DFT (r2SCAN) predicts that Ti9C2O4 [P-3c1] has a unscreened plasma energy of free electrons of 2.53 eV, a lowest plasmon of 14.14 eV, a sunlight absorbed by an opaque piece of 45 %, a daylight through a 10 nm film of 26 %, a width of hyperbolic range of 0.00 eV and a mean interband ε2 from 800 to 2500 nm of 34.
DFT (r2SCAN) predicts that Ba5Pd2Zn5 [C2/m] has a unscreened plasma energy of free electrons of 2.86 eV, a least unscreened plasma energy over polarisations of 2.59 eV, a lowest plasmon of 7.09 eV, a plasmonic quality −ε1/ε2 at 633 nm of 0.84, a sunlight absorbed by an opaque piece of 39 % and a daylight through a 10 nm film of 46 %.